First-principles data

monoclinic MnNi₃PtCu (C2, No. 5)
functional: r2SCAN
mass per unit volume: 11.17 g cm⁻³
decomposition energy (negative if stable): 96 meV atom⁻¹
E_coh: 4.62 eV/atom
density of states at the Fermi level: 0.69 per eV per atom

tetragonal Zr₂N (P4₂/mnm, No. 136)
functional: r2SCAN
mass per unit volume: 6.74 g cm⁻³
decomposition energy (negative if stable): -34 meV atom⁻¹
E_coh: 6.77 eV/atom
density of states at the Fermi level: 0.43 per eV per atom

tetragonal LiPdS (P4/nmm, No. 129)
functional: r2SCAN
mass per unit volume: 5.10 g cm⁻³
E_coh: 3.48 eV/atom
density of states at the Fermi level: 0.555 per eV per atom

LiFeNbO4 (Imm2)
functional: r2SCAN+U
mass per unit volume: 4.75 g cm⁻³

B1 strontium monoselenide
functional: optB86b-vdW
mass per unit volume: 4.56 g cm⁻³
decomposition energy (negative if stable): -468 meV atom⁻¹
experimental value: density 4.54 g/cm³

tetragonal TiCo₂Ni (P4/mmm, No. 123)
functional: r2SCAN
mass per unit volume: 8.06 g cm⁻³
decomposition energy (negative if stable): 20 meV atom⁻¹
E_coh: 4.97 eV/atom
density of states at the Fermi level: 0.53 per eV per atom

orthorhombic monocalcium ferrite (Pna2₁, No. 33)
functional: r2SCAN+U
mass per unit volume: 3.38 g cm⁻³
experimental value: CaFe2O4 (Pnma): density 4.68 g/cm³

orthorhombic LaNi₅Sb₃ (Pmm2, No. 25)
functional: r2SCAN
mass per unit volume: 8.56 g cm⁻³
decomposition energy (negative if stable): 57 meV atom⁻¹
E_coh: 4.28 eV/atom
density of states at the Fermi level: 0.67 per eV per atom

rhombohedral Fe₃GaF₁₂ (R3̄c, No. 167)
functional: PBEsol
mass per unit volume: 3.77 g cm⁻³

monoclinic Tl₂TiS₃ (P2₁/m, No. 11)
functional: r2SCAN+rVV10
mass per unit volume: 6.59 g cm⁻³
decomposition energy (negative if stable): 2 meV atom⁻¹
E_coh: 4.14 eV/atom

RuReCl7 (C2)
functional: r2SCAN+rVV10
mass per unit volume: 3.82 g cm⁻³
decomposition energy (negative if stable): 11 meV atom⁻¹
E_coh: 3.51 eV/atom

cubic Y₄Pd₃Sb₄ (P4̄3m, No. 215)
functional: PBE
mass per unit volume: 6.96 g cm⁻³
decomposition energy (negative if stable): 24 meV atom⁻¹
E_coh: 4.63 eV/atom
density of states at the Fermi level: 0.121 per eV per atom

cubic RhCuZn₂ (Fm3̄m, No. 225)
functional: r2SCAN
mass per unit volume: 9.56 g cm⁻³
E_coh: 3.38 eV/atom
density of states at the Fermi level: 0.39 per eV per atom

Ba4FeO5 (Immm)
functional: r2SCAN+U
mass per unit volume: 5.96 g cm⁻³
decomposition energy (negative if stable): 21 meV atom⁻¹

monoclinic TaWNi₂B₂ (P2₁/m, No. 11)
functional: r2SCAN
mass per unit volume: 13.26 g cm⁻³
decomposition energy (negative if stable): 14 meV atom⁻¹
E_coh: 6.79 eV/atom
density of states at the Fermi level: 0.50 per eV per atom

Sr2MgMoO6 (P21/c)
functional: r2SCAN+U
mass per unit volume: 5.28 g cm⁻³

cubic K₃TeO₄F (P4̄3m, No. 215)
functional: r2SCAN
mass per unit volume: 3.00 g cm⁻³
decomposition energy (negative if stable): 46 meV atom⁻¹
E_coh: 3.71 eV/atom

cubic potassium iodide (Fm3̄m, No. 225)
functional: r2SCAN+rVV10
mass per unit volume: 3.21 g cm⁻³
decomposition energy (negative if stable): -277 meV atom⁻¹
E_coh: 2.88 eV/atom
experimental value: density 3.13 g/cm³ (cubic, specific gravity), cohesive energy 122 kcal/mol

monoclinic magnesium chromite (P2/m, No. 10)
functional: r2SCAN+U
mass per unit volume: 4.50 g cm⁻³
decomposition energy (negative if stable): 125 meV atom⁻¹
experimental value: MgCr2O4 (spinel, Fd-3m): density 4.414 g/cm³ (calculated from cell)

cubic caesium calcium hydride (Pm3̄m, No. 221)
functional: PBEsol
mass per unit volume: 3.128 g cm⁻³
average distance from each atom to its closest neighbor: 2.457 angstrom
a-axis length: 4.537 angstrom
mean distance between the hydrogen site and the 2 closest atoms: 2.269 angstrom
experimental value: a = 4.617 Å (cubic perovskite, 298 K, XRD)

LiNdMg2 (Fm-3m)
functional: r2SCAN
mass per unit volume: 3.27 g cm⁻³
decomposition energy (negative if stable): 84 meV atom⁻¹
density of states at the Fermi level: 0.43 per eV per atom

tetragonal AgBiTi₂O₆ (I4mm, No. 107)
functional: r2SCAN
mass per unit volume: 6.64 g cm⁻³
E_coh: 5.46 eV/atom

monoclinic RbAc₂CuTeSe₃ (Cc, No. 9)
functional: r2SCAN
mass per unit volume: 6.59 g cm⁻³
decomposition energy (negative if stable): 80 meV atom⁻¹
E_coh: 4.39 eV/atom

cubic ThRu₄Sb₁₂ (Im3̄, No. 204)
functional: r2SCAN
mass per unit volume: 8.61 g cm⁻³
decomposition energy (negative if stable): -11 meV atom⁻¹
E_coh: 4.00 eV/atom